{"compound": "TiCr₂SiC₄", "space_group": "P3m1, #156", "method": "PBEsol+DMFT", "γ [mJ/(mol K²)]": 7.992}
{"compound": "CaMgSb", "space_group": "I4/mmm", "method": "GGA-PBEsol", "lowest zone-center optical phonon frequency (negative if imaginary) [cm^-1]": 72.39, "average linear CTE at 300 K [×10⁻⁶ K⁻¹]": 16.82, "Grüneisen parameter at 300 K": 1.521, "constant-pressure heat capacity (Cp) at 300 K [J/(mol K)]": 73.50, "entropy at 298.15 K [J/(mol K)]": 107.91}